Al3O3N (space group R-3m)
functional: DFT (r2SCAN)
atomic volume: 9.1 A^3/atom